Computed values

With r²SCAN+U, we obtain for CsV2WO8 (space group P-3m1) a V 3d partial density of states at the Fermi level per eV per V atom of 0.24, a W 5d partial density of states at the Fermi level per eV per W atom of 0.48 and an O 2p partial density of states at the Fermi level per eV per O atom of 0.036.
With r²SCAN+rVV10, we obtain for CaSnAs (calcium tin arsenide) (space group #129) a Ca 3d partial density of states at the Fermi level per eV per Ca atom of 0.084, a Sn 5s partial density of states at the Fermi level per eV per Sn atom of 0.042, a Sn 5p partial density of states at the Fermi level per eV per Sn atom of 0.30, an As 4s partial density of states at the Fermi level per eV per As atom of 0.002 and an As 4p partial density of states at the Fermi level per eV per As atom of 0.26.
With DFT-r2SCAN, we obtain for LaMo6Se8 (space group R-3) a La 5d partial density of states at the Fermi level per eV per La atom of 0.18, a La 4f partial density of states at the Fermi level per eV per La atom of 0.089, a Mo 4d partial density of states at the Fermi level per eV per Mo atom of 0.81 and a Se 4p partial density of states at the Fermi level per eV per Se atom of 0.28.
With DFT-r2SCAN, we obtain for GaNbS2 (space group P-6m2) a Ga 4s partial density of states at the Fermi level per eV per Ga atom of 0.16, a Ga 4p partial density of states at the Fermi level per eV per Ga atom of 0.20, a Nb 4d partial density of states at the Fermi level per eV per Nb atom of 0.57 and a S 3p partial density of states at the Fermi level per eV per S atom of 0.15.